Calculated properties

Calculations on the (01-12) surface of ZnSnSbAs (R3m) (ending in As over Sb) with r²SCAN+rVV10 yield a vacuum work function of 5.22 eV.

Calculations on the (100) surface of TaMo2Te4 (#2) with DFT-r2SCAN yield a vacuum work function of 4.83 eV.

With DFT-r2SCAN, we obtain for the (10-10) surface of WC-type RuB (B termination above Ru) a vacuum work function of 5.01 eV.

With r²SCAN+rVV10, we obtain for the (010) surface of SrPd2Sn4 (#63) a vacuum work function of 4.35 eV.

With DFT-r2SCAN, we obtain for a (110) film of LaIn (about 14 Å thick, with Cd for the outermost In) a vacuum work function of 3.06 eV.

With DFT-r2SCAN, we obtain for the (110) surface of Cu2ZnGeSe4 (#82) (CuGeSe2 termination above CuZnSe2) a vacuum work function of 5.13 eV.

Calculations on the (0001) surface of U2Ti (P6/mmm) with DFT-r2SCAN yield a vacuum work function of 3.40 eV.

With r²SCAN+rVV10, we obtain for the (10-1) surface of MoS3 (#11) a vacuum work function of 4.78 eV.

Calculations on the (110) surface of FeAuSb4 (#10) (6.3 Å film) with WC yield a vacuum work function of 4.45 eV.

Calculations on the (10-12) surface of TiRh3Zn2 (P-3m1) with r²SCAN+rVV10 yield a vacuum work function of 4.71 eV.

With DFT-r2SCAN, we obtain for the (100) surface of VW2Mo5 (#139) (4 Mo termination above VW2Mo) a vacuum work function of 3.97 eV.

Calculations on the (10-10) surface of La3FeGa3Ge2 (#189) (18.5 Å film) with HSE03 yield a vacuum work function of 2.89 eV.

Calculations on the (001) surface of ZrRhCu2 (#59) with r²SCAN+rVV10 yield a vacuum work function of 4.87 eV.

With r²SCAN+rVV10, we obtain for the (112) surface of YRuAl (Pnma) a vacuum work function of 3.80 eV.

Calculations on the (11-21) surface of LuIr3B2 (#191) (LuIr2B2 termination above Ir) with DFT-r2SCAN yield a vacuum work function of 4.74 eV.

Calculations on the (100) surface of CaAg2Ga (Pnma) (7.7 Å film) with MS-B86bl yield a vacuum work function of 2.69 eV.

With DFT-r2SCAN, we obtain for the (110) surface of TlCu3S3 (Pm-3n) a vacuum work function of 4.80 eV.

Calculations on the (110) surface of Sc4TiIr5 (P4/mmm) (6.5 Å film) with HSEsol yield a vacuum work function of 4.36 eV.

With DFT-r2SCAN, we obtain for the (001) surface of Ba3AlO5 (#140) (Ba2O termination above 2 O) a vacuum work function of 1.21 eV.

Calculations on the (112) surface of Zr2CoGa8 (#123) (no spin) with DFT-r2SCAN yield a vacuum work function of 4.25 eV.

Calculations on the (11-20) surface of Ni2Ga2Al (#164) (4.0 Å film) with HISS+SOC yield a vacuum work function of 4.74 eV.

With SG4, we obtain for the (010) surface of VWAsP (#31) (11.4 Å film) a vacuum work function of 4.72 eV.

With DFT-r2SCAN, we obtain for the (130) surface of LuZr2Pt3Sn2Bi (Imm2) a vacuum work function of 3.80 eV.

With DFT-r2SCAN, we obtain for the (11-20) surface of CoCu2Al4 (#166) (4.1 Å film) a vacuum work function of 4.41 eV.

With DFT-r2SCAN, we obtain for the (010) surface of Sc4Te3Se (#65) (Sc2TeSe termination above Sc) a vacuum work function of 3.10 eV.

Calculations on the (110) surface of Fe13Ge3 (#221) (Fe6Ge2 termination above Fe7Ge) with DFT-r2SCAN yield a vacuum work function of 4.59 eV.

Calculations on the (100) surface of Sc5Ir4Si10 (#127) (a half-occupied layer of ScSi2 termination above Ir) with DFT-r2SCAN yield a vacuum work function of 4.20 eV.

With DFT-r2SCAN, we obtain for the (10-11) surface of Ag6MnF12 (R-3) (ending in F over Ag, F and Ag) a vacuum work function of 6.23 eV.

Calculations on the (110) surface of Heusler ScPd2In (Fm-3m) (9.2 Å film) with WC yield a vacuum work function of 3.80 eV.

Calculations on the (10-12) surface of Sc2Al (#194) with r²SCAN+rVV10 yield a vacuum work function of 3.73 eV.

With DFT-r2SCAN, we obtain for the (103) surface of LaAlO (P4/nmm) a vacuum work function of 3.02 eV.

With DFT-r2SCAN, we obtain for the (10-11) surface of Mn3Al10 (P63/mmc) (ending in Mn2Al over 3 Al) a vacuum work function of 4.07 eV.